Calculated properties

formula  symmetry  functional  peak electromechanical coupling k² of the shear thickness mode [%]  highest e31,f under substrate clamping [C/m²]  maximum energy harvesting figure of merit [GPa]
WO3  No. 19  r²SCAN  0.4  0.33  0.3
In5CuSe4S4  No. 111  r²SCAN+rVV10 and r²SCAN  4.5  0.36  1.2
NbFeSb  F-43m  r²SCAN  14.4  2.81  20.3
ordered Sr0.5Ca1.5MnO4  No. 99  r²SCAN+U and HSE06  0.4  0.39  0.73